Calculations on hexagonal BaAs₂ in #191 with SevenNet-l3i5 (machine-learned potential) yield a cell volume (Z = 1) of 89.57 Å³.
Calculations on monoclinic SnSi₃O₈ in #10 with PBE yield a unit cell volume of 109.2 Å³, a number of formula units Z of 1 and a volume per atom of 9.096 Å³.
With PBE, we obtain for monoclinic ordered Mg₀.₅Zn₀.₅SiN₂ in #7 a volume of the unit cell of 171.2 Å³ and a number of atoms in the cell of 16.
With r2SCAN+U+rVV10, we obtain for rhombohedral iron oxyhydroxide in #160 a conventional cell volume (hexagonal axes) of 222.2 Å³ and a number of formula units Z of 6.
With r²SCAN, we obtain for tetragonal Zr₂Co₂In in #127 a cell volume (Z = 2) of 174.3 Å³ and a volume per atom of 17.43 Å³.
With r2SCAN+D4, we obtain for hexagonal Sc₅Si₃ in #193 a unit cell volume (16 atoms) of 311.2 Å³ and a volume per atom of 19.45 Å³.
Calculations on tetragonal SiSeH₂ in #123 with SCAN yield a volume of the unit cell (Z = 1) of 53.75 Å³.
With PET-MAD-S 1.6 (machine-learned potential), we obtain for tetragonal YScMg₆ in #123 a volume of the unit cell of 194.9 Å³ and a number of formula units Z of 1.
Calculations on tetragonal MgLi₂SiS₄ in #121 with PBEsol yield a cell volume of 315.4 Å³, a number of formula units Z of 2 and a volume per atom of 19.71 Å³.
With SevenNet-0 (machine-learned potential), we obtain for tetragonal Na₂HgS₂ in #139 a unit cell volume of 265.4 Å³ and a number of atoms in the cell of 10.
With r2SCAN+rVV10, we obtain for hexagonal BaHg₆In₁₄Se₁₄ in #174 a cell volume (Z = 1) of 1055 Å³ and a volume per atom of 30.14 Å³.
With r²SCAN, we obtain for Ag2MgSiTeS3 in Cm a unit cell volume of 378.6 Å³ and a number of formula units Z of 2.
With PBEsol, we obtain for orthorhombic CuGaSeTe in #24 a volume of the unit cell (Z = 4) of 385.0 Å³.
Calculations on CuAu-I-type PtMn with HSEsol yield a cell volume (Z = 1) of 29.56 Å³.
Calculations on B1 yttrium monosulfide with PBEsol, at 300 K with vibrations, on the crystal relaxed again in that yield a unit cell volume of 164.6 Å³ and a number of atoms in the cell of 8.
With PBEsol, we obtain for tetragonal Mn₂Fe₂Ni in #107 (remark: doubtful) a volume of the conventional unit cell (Z = 2) of 105.8 Å³ and a volume per atom of 10.58 Å³.
With PET-OMat-S (machine-learned potential), we obtain for hexagonal AgIn in #187 a volume of the unit cell (2 atoms) of 42.94 Å³.
With PBE, we obtain for Zr2Co in I4/mcm a unit-cell volume (12 atoms) of 221.3 Å³.
With r²SCAN, we obtain for trigonal Zr₂TlB₃ in #164 a cell volume (12 atoms) of 164.9 Å³.
Calculations on orthorhombic TiNb₂Sn in #40 with PBEsol yield a volume of the conventional unit cell (16 atoms) of 286.6 Å³.
Calculations on tetragonal Ca₂La₄Sn₂AsN in #139 with MS0 yield a volume of the conventional unit cell of 596.3 Å³ and a number of atoms in the cell of 20.
With r²SCAN, we obtain for trigonal V₄Al₂CN in #164 a unit cell volume (8 atoms) of 93.28 Å³.
Calculations on NbRh3Pd2 in P-3m1 with r²SCAN yield a unit cell volume of 350.9 Å³ and a number of atoms in the cell of 24.
With r2SCANh, we obtain for tetragonal BeCdSn₂P₄ in #82 a unit-cell volume of 358.4 Å³, a number of formula units Z of 2 and a volume per atom of 22.40 Å³.